Simulation summary

MgBe$_{31}$C$_{16}$ in I-43m, no. 217 was studied in r²SCAN+rVV10, where its unit cell volume (Z = 2) equals 668.2 Å³.
CsOsF$_{6}$ in R-3, no. 148 was studied in r²SCAN, where its unit cell volume (hexagonal axes) equals 427.2 Å³ and its number of formula units Z equals 3.
AuNbF10 in P-1 was studied in r²SCAN+rVV10, where its unit cell volume equals 344.4 Å³ and its number of atoms in the cell equals 24.
Within GAM, TiNbMoAl in P4mm, no. 99 is found to have a unit cell volume (4 atoms) of 65.46 Å³.
Within r²SCAN+rVV10, BaSe$_{2}$S in Cmm2, no. 35 is found to have a unit cell volume of 429.0 Å³, a number of atoms in the cell of 16 and a volume per atom of 26.81 Å³.
AgSn in P4/nmm was studied in AM05, where its unit cell volume (4 atoms) equals 84.48 Å³ and its volume per atom equals 21.12 Å³.
HfSi6C2Ge5 in R3m was studied in GGA-PBEsol, where its unit cell volume (hexagonal axes) equals 782.1 Å³, its number of atoms in the cell equals 42 and its volume per atom equals 18.62 Å³.
Within GGA-PBEsol, CSi$_{3}$ in P2$_{1}$/m, no. 11 is found to have a unit cell volume (Z = 2) of 120.3 Å³.